When Zn$_{5}$Au$_{4}$ (C2/m) is calculated with r²SCAN, the DOS at E$_{F}$ is 0.25 per eV per atom.
We ran r2SCAN+rVV10 on AuHgNaSe$_{2}$ (Pccm) and found that its shortest Au–Se distance is 2.43 Å, its shortest Hg–Se distance is 2.71 Å and its shortest Na–Se distance is 2.94 Å.
When AmFrPo$_{2}$ (R-3m) is calculated with r2SCAN+rVV10, the Am 6d partial density of states at the Fermi level per eV per Am atom is 0.12, the Am 5f partial density of states at the Fermi level per eV per Am atom is 1.95 and the Po 6p partial density of states at the Fermi level per eV per Po atom is 0.60.
We ran Boltzmann equation in the hybrid HSE06 on MoWO$_{4}$ (P-1) (remark: without scattering by spins) and found that its highest-to-lowest directional ratio of lattice thermal conductivity κ$_{l}$ at 300 K obtained by solving the BTE with HSE06 is 1.44, its κ$_{L}$ along the lowest-κ$_{L}$ direction (HSE06, 300 K) is 28.74 W/(m K) and its orientationally averaged κ$_{ph}$ at T = 300 K from the BTE with HSE06 force constants is 33.56 W/(m K).
When Ga$_{2}$MnO$_{4}$ (Imma) is calculated with r2SCAN+U, the electron effective mass along the a axis is 0.26 m_e, the m$_{e}$* along c is 0.28 m_e and the m$_{e}$* along b is 0.29 m_e.
We ran r2SCAN+rVV10 on Pr(HPO$_{3}$)(H$_{2}$PO$_{2}$)·2H$_{2}$O (P2$_{1}$2$_{1}$2$_{1}$) (remark: 4f levels left out) and found that its E_above_hull is 43 meV per atom and its mass density is 2.83 g/cc.
We ran r2SCAN+U on CrGaBiO$_{5}$ (C2/c) and found that its Ga quadrupolar coupling constant C$_{Q}$ (absolute value) is 14.0 MHz, its highest zero-field quadrupole resonance frequency of the Ga nuclei is 7.04 MHz, its principal component of the electric field gradient at the chromium site is -3.33 ×10²¹ V/m², its EFG asymmetry parameter η at the Cr site is 0.75, its Cr quadrupolar coupling constant C$_{Q}$ (absolute value) is 12.1 MHz and its highest zero-field quadrupole resonance frequency of the Cr nuclei is 6.57 MHz.
We ran PBEsol, for the best-conducting or the mean polarisation on Ca4TlPb3 (Im-3m) (wavelength: 800, thickness: 10) and found that its lowest plasmon energy for the electric field along the most conductive direction or averaged over directions is 11.17 eV.
When a 2D slab of SnPd$_{5}$Se$_{2}$ (I4/mmm) (1L) is calculated with HSE06+D3(BJ), the calculated electronic band gap is 0.00 eV.
When Hf$_{3}$Y$_{4}$Si$_{3}$O$_{18}$ (Cm) is calculated with r²SCAN, the formation energy from the elements is -3.50 eV per atom.
We ran HSE on C$_{10}$H$_{15}$CuN$_{3}$O$_{4}$ (P-1) and found that its largest sphere-integrated Cu moment magnitude is 0.75 μ_B.
We ran r²SCAN on $\mathrm{He_{i}}$ in GaTi$_{8}$C$_{4}$ (I4/m) and found that its binding energy E$_{b}$ of one inserted He atom is -2.31 eV, its relaxation volume Ω$_{rel}$ of an interstitial helium atom is 4.4 Å³ and its change in total magnetic moment of the cell on adding one He atom is 0.00 μ_B.
When the Ti(0001)–orthorhombic perovskite-type YAlO$_{3}$(001) interface is calculated with r2SCAN+rVV10, the equilibrium interfacial distance d$_{0}$ is 1.56 Å.
We ran r²SCAN on RuBiBaO$_{6}$ (P312) (T = 600 K) and found that its phononic part of the thermal conductivity for heat flow along the crystallographic a axis is 2.1 W/(m K), its lattice contribution to the b-axis thermal conductivity is 2.1 W/(m K) and its κ$_{L}$,c is 1.4 W/(m K).
We ran r²SCAN on $\mathrm{P_{O}}$ in non-crystalline La–O (40 at.% La and 60 at.% O) (average over sites, Fermi level at the valence band maximum, references black phosphorus and molecular O$_{2}$) (remark: the same calculation in HSE06 failed its lab check; a learned potential made the glass) and found that its E$_{form}$ for charge state +1 is 2.32 eV, its E$_{form}$ for charge state 0 is 4.68 eV and its E$_{form}$ for charge state -1 is 6.26 eV.
We ran r2SCAN+rVV10 with HSE06 band edges on Tb replacing Ag in AgMgGaSe₃ (Cm) (remark: further charges may be stable; 4f levels left out) and found that its (2+/0) CTL above the VBM is 1.06 eV and its (2+/0) CTL below the CBM is 0.24 eV.